First-principles data

hexagonal lithium aluminum boride LiAlB4 [P6/mmm, hexagonal]
functional: r2SCAN
cell volume: 51.90 Å³
number of atoms in the cell: 6
volume per atom: 8.650 Å³

tetragonal beryllium magnesium oxide BeMg3O4 [I-42m, tetragonal]
functional: MACE-MPA-0 (machine-learned potential)
cell volume: 172.4 Å³
number of formula units Z: 2
volume per atom: 10.78 Å³

monoclinic In2GaAsPSb [Cm, monoclinic]
functional: PBEsol
cell volume: 326.2 Å³
number of atoms in the cell: 12

rhombohedral C5N4 [R3c, rhombohedral]
functional: r²SCAN+rVV10
cell volume (hexagonal axes): 730.5 Å³
number of atoms in the cell: 54

trigonal lanthanum lutetium oxide [P3m1, trigonal]
functional: MACE-MPA-0 (machine-learned potential)
cell volume (5 atoms): 73.37 Å³

B1 cadmium sulfide
functional: MACE-MPA-0 (machine-learned potential)
cell volume (8 atoms): 166.9 Å³
volume per atom: 20.87 Å³

orthorhombic cesium magnesium tin silicide Cs4Mg2SnSi [Amm2, orthorhombic]
functional: PBEsol+D3(BJ)
cell volume: 639.9 Å³
number of formula units Z: 2

tetragonal niobium sulfide Nb21S8 [I4/m, tetragonal]
functional: r2SCAN
cell volume (58 atoms): 955.3 Å³
volume per atom: 16.47 Å³